First-principles data

Q: What does r²SCAN+SOC give for CuSc6TeSe (space group P-62c)?
A: The cell volume (18 atoms) is 376.7 Å³ and the volume per atom is 20.93 Å³.

Q: What does PET-OMAD-S+D3(BJ) (machine-learned potential) give for antimony selenide iodide (space group P3m1)?
A: The cell volume (3 atoms) is 88.77 Å³.

Q: What does MACE-MPA-0 (machine-learned potential) give for CrGeO4 (space group P-42_1m)?
A: The cell volume is 118.8 Å³ and the number of atoms in the cell is 12.

Q: What does DFT-HSE06 give for α-calcium tetraborate?
A: The cell volume is 960.0 Å³ and the number of atoms in the cell is 96.

Q: What does DFT-PBEsol give for Ti2AuAs3 (space group P-4m2)?
A: The cell volume (Z = 1) is 101.2 Å³.

Q: What does DFT (LDA) give for simple cubic arsenic?
A: The cell volume is 19.78 Å³ and the number of atoms in the cell is 1.

Q: What does DFT-PBE give for Rb2Cs2PCl (space group R-3m)?
A: The cell volume (hexagonal axes) is 871.2 Å³ and the number of formula units Z is 3.

Q: What does DFT-r2SCAN give for KLaPbSeTe2 (space group Cmcm)?
A: The cell volume (24 atoms) is 917.3 Å³.

Task: estimate the DFT-r2SCAN result for MoNb2Ti3 (space group P2_1/m).
Answer: cell volume 203.8 Å³ and number of formula units Z 2

Q: What does DFT-r2SCAN give for Nb3Sb (space group Pm-3n)?
A: The cell volume is 147.2 Å³ and the number of formula units Z is 2.

Task: estimate the DFT-r2SCAN result for Ga2AuBa8 (space group C2/m).
Answer: cell volume 956.1 Å³ and number of atoms in the cell 22

Task: estimate the MACE-MPA-0 (machine-learned potential) result for Pd6ZrLa (space group P4/mmm).
Answer: cell volume (Z = 1) 141.6 Å³ and volume per atom 17.70 Å³

Task: estimate the DFT-r2SCAN result for SnGa (space group I-4m2).
Answer: cell volume 92.44 Å³, number of formula units Z 2 and volume per atom 23.11 Å³

Q: What does DFT-PBEsol give for LaLiCdAs2 (space group P3m1)?
A: The cell volume (Z = 1) is 116.0 Å³.

Q: What does DFT (LDA) give for HfZrSe4 (space group P4/nbm)?
A: The cell volume is 274.8 Å³, the number of formula units Z is 2 and the volume per atom is 22.90 Å³.

Task: estimate the DFT-r2SCAN result for PtCa (space group Pm-3m).
Answer: cell volume (2 atoms) 41.48 Å³ and volume per atom 20.74 Å³

Task: estimate the DFT-PBEsol result for GeSi10C (space group P3m1).
Answer: cell volume (12 atoms) 223.2 Å³

Q: What does DFT-r2SCAN give for AgScLa2 (space group P4mm)?
A: The cell volume is 114.9 Å³ and the number of atoms in the cell is 4.

Q: What does PW91 give for zinc-blende CuCl (space group F-43m)?
A: The cell volume (8 atoms) is 159.2 Å³.

Q: What does DFT-PBE give for Al9Ni3Tm2 (space group Cmcm)?
A: The cell volume (56 atoms) is 881.4 Å³.

Q: What does r²SCAN+rVV10 give for Cd3HgSe4 (space group I-42m)?
A: The cell volume is 456.6 Å³ and the number of formula units Z is 2.

Task: estimate the DFT-r2SCAN result for BaRa3As2 (space group P-3m1).
Answer: cell volume 691.3 Å³ and number of atoms in the cell 12

Task: estimate the MS-B86bl result for Sc2CuAgSe4 (space group Cm).
Answer: cell volume 361.2 Å³ and number of formula units Z 2

Q: What does r²SCAN+rVV10 give for Tl4Ce3InS8 (space group R-3m)?
A: The cell volume (hexagonal axes) is 1300 Å³ and the number of formula units Z is 3.